First-principles data

hybrid DFT (HSE06) predicts that Al₃CoIr₂Ti₃ (space group P6̄2m) has a C13 of 108.2 GPa, a C33 of 301.6 GPa, a C44 of 101.6 GPa, a largest atomic spin magnetic moment of 1.080 μ_B, a Hill-averaged Poisson ratio of 0.281 and a vL (polycrystal) of 6.046 km s⁻¹.
DFT-PBEsol gives NaCa2InCl6 (space group R3) a C13 of 20.42 GPa, a C33 of 30.69 GPa, a C44 of 12.02 GPa, a Hill-averaged Poisson ratio of 0.345, a vL (polycrystal) of 3.847 km s⁻¹ and a speed of sound (shear waves, polycrystal) of 1.870 km s⁻¹.
DFT-PBEsol predicts that AlCuPtTi (space group P4₂/mmc) has a C13 of 164.4 GPa, a C33 of 175.2 GPa, a C44 of 113.3 GPa, a largest atomic spin magnetic moment of 0.475 μ_B, a Hill-averaged Poisson ratio of 0.363 and a vL (polycrystal) of 4.954 km s⁻¹.
DFT-PBEsol predicts that BaCaHP (space group P6₃mc) has a C13 of 28.19 GPa, a C33 of 36.69 GPa, a C44 of 23.90 GPa, a Hill-averaged Poisson ratio of 0.293, a vL (polycrystal) of 4.198 km s⁻¹ and a speed of sound (shear waves, polycrystal) of 2.273 km s⁻¹.
HSE12s gives AuPdZn (space group I4mm) (remark: doubtful: it relaxed to a cell whose proportions differ from the given one's by over 8%) a C13 of 128.8 GPa, a C33 of 157.3 GPa, a C44 of 67.90 GPa, a Hill-averaged Poisson ratio of 0.394, a vL (polycrystal) of 3.663 km s⁻¹ and a speed of sound (shear waves, polycrystal) of 1.532 km s⁻¹.
optB88-vdW predicts that BiLiSr (space group P6₃/mmc) has a C13 of 17.67 GPa, a C33 of 45.41 GPa, a C44 of 27.92 GPa, a Hill-averaged Poisson ratio of 0.174, a vL (polycrystal) of 3.450 km s⁻¹ and a speed of sound (shear waves, polycrystal) of 2.166 km s⁻¹.
DFT-PBEsol gives CaSScSe (space group R3m) a C13 of 52.00 GPa, a C33 of 127.2 GPa, a C44 of 65.56 GPa, a Hill-averaged Poisson ratio of 0.230, a vL (polycrystal) of 6.006 km s⁻¹ and a speed of sound (shear waves, polycrystal) of 3.556 km s⁻¹.
DFT-PBEsol predicts that S₂SeTeZn₄ (space group I4̄2m) has a C13 of 53.65 GPa, a C33 of 90.25 GPa, a C44 of 39.84 GPa, a Hill-averaged Poisson ratio of 0.305, a vL (polycrystal) of 4.586 km s⁻¹ and a speed of sound (shear waves, polycrystal) of 2.427 km s⁻¹.
hybrid DFT (HSE06) gives BaCu₂Ni (space group R3̄m) a C13 of 16.34 GPa, a C33 of 93.16 GPa, a C44 of 7.36 GPa and a Hill-averaged Poisson ratio of 0.339.
DFT-PBEsol predicts that Mg₂Ti (space group P6/mmm) has a C13 of 25.40 GPa, a C33 of 118.8 GPa, a C44 of 18.95 GPa, a direction-averaged ωp of 3.424 eV, an intraband plasma energy for polarisation parallel to the basal plane of 2.883 eV and an unscreened plasma frequency along c of 4.305 eV.
DFT (r2SCAN) gives Co₂Ni₉Pt (space group P4/mmm) (at 4 GPa) a C13 of 199.2 GPa, a C33 of 321.4 GPa, a C44 of 151.8 GPa, a largest atomic spin magnetic moment of 2.058 μ_B, a Hill-averaged Poisson ratio of 0.307 and a vL (polycrystal) of 5.914 km s⁻¹.
DFT (r2SCAN) gives Co₃CuW₂ (space group R3̄m) (on the lattice of Nb2Co3Cu) a C13 of 157.7 GPa, a C33 of 385.3 GPa, a C44 of 57.37 GPa, a largest atomic spin magnetic moment of 1.961 μ_B, a Hill-averaged Poisson ratio of 0.360 and a vL (polycrystal) of 4.935 km s⁻¹.
HISS gives AsBrCd₂ (space group I4̄2d) a C13 of 30.01 GPa, a C33 of 53.26 GPa, a C44 of 14.83 GPa and a Hill-averaged Poisson ratio of 0.360.
DFT (r2SCAN) gives AlGaMn (space group P4₂/mmc) a C13 of 43.36 GPa, a C33 of 291.3 GPa, a C44 of 64.84 GPa, a largest atomic spin magnetic moment of 2.378 μ_B, a Hill-averaged Poisson ratio of 0.223 and a vL (polycrystal) of 5.924 km s⁻¹.
DFT-PBEsol gives Mg2GeSiP4 (space group I-4) a C13 of 61.09 GPa, a C33 of 77.94 GPa, a C44 of 46.87 GPa, a Hill-averaged Poisson ratio of 0.311, a vL (polycrystal) of 6.518 km s⁻¹ and a speed of sound (shear waves, polycrystal) of 3.411 km s⁻¹.
DFT (r2SCAN) predicts that Fe₇Pt (space group I4/mmm) has a C13 of 160.7 GPa, a C33 of 269.2 GPa, a C44 of 106.7 GPa, a largest atomic spin magnetic moment of 2.961 μ_B, a Hill-averaged Poisson ratio of 0.320 and a vL (polycrystal) of 5.523 km s⁻¹.
DFT-PBEsol gives LiInTe2 (space group R-3m) a C13 of 20.51 GPa, a C33 of 45.05 GPa, a C44 of 21.04 GPa, a Hill-averaged Poisson ratio of 0.253, a vL (polycrystal) of 3.213 km s⁻¹ and a speed of sound (shear waves, polycrystal) of 1.848 km s⁻¹.
DFT-PBEsol predicts that Br₂Cl₄Cs₂Te (space group I4/mmm) has a C13 of 7.85 GPa, a C33 of 16.44 GPa, a C44 of 7.27 GPa, a Hill-averaged Poisson ratio of 0.262, a vL (polycrystal) of 2.221 km s⁻¹ and a speed of sound (shear waves, polycrystal) of 1.261 km s⁻¹.
hybrid DFT (HSE06) predicts that MgNa₂S₄Sn (space group I4̄) (remark: doubtful: it relaxed to a cell whose proportions differ from the given one's by over 8%) has a C13 of 29.07 GPa, a C33 of 27.06 GPa, a C44 of 18.59 GPa, a Hill-averaged Poisson ratio of 0.347, a vL (polycrystal) of 4.184 km s⁻¹ and a speed of sound (shear waves, polycrystal) of 2.025 km s⁻¹.
DFT-PBEsol predicts that MgSr2Zn (space group P4/mmm) has a C13 of 18.50 GPa, a C33 of 33.70 GPa, a C44 of 22.35 GPa, a direction-averaged ωp of 3.941 eV, an intraband plasma energy for polarisation parallel to the basal plane of 4.102 eV and an unscreened plasma frequency along c of 3.597 eV.
DFT-PBEsol predicts that AgCdLaP₂ (space group P3m1) has a C13 of 51.93 GPa, a C33 of 130.0 GPa, a C44 of 28.27 GPa, a Hill-averaged Poisson ratio of 0.296, a vL (polycrystal) of 4.560 km s⁻¹ and a speed of sound (shear waves, polycrystal) of 2.453 km s⁻¹.
DFT-PBEsol gives Ti3Cu2Zn (space group P4/mmm) a C13 of 129.4 GPa, a C33 of 156.7 GPa, a C44 of 81.24 GPa, a largest atomic spin magnetic moment of 0.676 μ_B, a Hill-averaged Poisson ratio of 0.364 and a vL (polycrystal) of 5.434 km s⁻¹.